First-principles data

Mn8CoNiPt6 (Fmm2) was studied in r2SCAN, by a search for non-collinear orders, where its total magnetization from a noncollinear calculation equals 0.00 μB per formula unit. The (1 2 1) facet of ZnInAlSe4 (I-4) was studied in r2SCAN, where its surface energy per unit area equals 0.56 J/m^2. Within r2SCAN with HSE06 band edges, an arsenic vacancy defect in Ga4AsP3 (P-43m) (remark: further charges may be stable) is found to have a ZPL energy for hole capture by the 0 charge state of 0.98 eV, a relaxation energy for hole capture in charge state 0 of 0.52 eV, a mean phonon energy Eph for capture of a hole by the 0 charge state of 17 meV, a lower limit of the Huang-Rhys parameter for hole capture at q = 0 of 30.8, a classical NMP hole-capture barrier (initial charge state 0) of 0.10 eV and a luminescence band maximum for radiative capture of a hole by the defect with charge 0 of 0.45 eV. ScZr2Al3 (Imma) was studied in r2SCAN, where its V/N equals 19.2 Å³ per atom. scheelite LuNbO4 (I4_1/a) was studied in HSE06, where its calculated direct gap Eg,dir equals 5.452 eV. CeAc2UO8 (P2/m) was studied in r2SCAN, where its c-axis electron effective mass equals 4.4 m0, its electron effective mass along [010] equals 4.5 m0 and its effective electron mass along a* equals 5.1 m0. Within OFR2, Sr3Ca3Sn10 (C2) is found to have a density of states within about 0.4 eV of the Fermi energy of 0.397 states/eV per atom. Electrons in the conduction band of BaBiSe2F (P4/nmm) was studied in r2SCAN + spin-orbit coupling (remark: The undoped crystal's own electrons and holes change the coefficient by 10 μV/K or more up to 10¹⁹ per cm³ at 600 K and up to 10¹⁹ at 900 K, and the second set's often at heavier doping and lower temperature too. Those values hang on the gap, and on giving electrons and holes the same relaxation time. r2SCAN usually makes a gap too narrow. HSE06 gives these bands a gap of 0.54 eV), where its absolute Seebeck coefficient S(T = 900 K) at doping level N = 1e+18 cm⁻³ equals -235 μV/K, its absolute Seebeck coefficient S(T = 900 K) at doping level N = 1e+19 cm⁻³ equals -244 μV/K, its absolute Seebeck coefficient S(T = 900 K) at doping level N = 1e+20 cm⁻³ equals -173 μV/K and its absolute Seebeck coefficient S(T = 900 K) at doping level N = 1e+21 cm⁻³ equals -74 μV/K. Ba2AlUS6 (Fm-3m) was studied in r2SCAN, where its first-neighbor distance r(Al–S) equals 2.39 Å, its first-neighbor distance r(U–S) equals 2.57 Å and its first-neighbor distance r(Ba–S) equals 3.51 Å. Ru2Ge (Fm-3m) was studied in r2SCAN, where its lowest optical-branch frequency at the BZ center (negative for an imaginary mode) equals 159.6 cm⁻¹. Within r2SCAN+rVV10, Al2Se3 (Imm2) is found to have a hole effective mass along the a axis of 0.37 m0, a mh* (∥ c) of 3.1 m0 and a b-axis hole effective mass of 3.4 m0. Within r2SCAN, Sr2IrSn8 (P4/mmm) is found to have an elastic stiffness constant C11 of 98.7 GPa, an elastic stiffness constant C12 of 41.6 GPa, an elastic stiffness constant C13 of 37.4 GPa, an elastic stiffness constant C33 of 91.7 GPa, an elastic stiffness constant C44 of 30.4 GPa and an elastic stiffness constant C66 of 38.9 GPa. Sc3BS6 (Cmc2_1) was studied in HSE06, where its calculated minimum direct band gap equals 2.46 eV and its calculated electronic band gap Eg with SOC included equals 2.43 eV. Within r2SCAN, Sr3ZnON2 (P4/mmm) is found to have a V/N of 18.4 Å³ per atom. TiCr3Al2 (P4/mmm) was studied in PET-OMat-S (machine-learned potential), where its lowest optical-branch frequency at the BZ center (negative for an imaginary mode) equals 147.9 cm⁻¹. Within r2SCAN, Pd2Te (I4/mmm) is found to have a real part of the relative permittivity at 633 nm of -2.3 and an absorptive part ε2 of the complex permittivity for 633 nm light of 22.